{"formula": "PtCoO2", "sg": "R-3m", "xc": "GGA-PBE", "unit-cell volume (hexagonal axes, 12 atoms) [Å³]": 126.3}
{"formula": "ScZnIn", "sg": "F4̄3m", "xc": "SCAN", "unit cell volume (Z = 4) [Å³]": 250.9}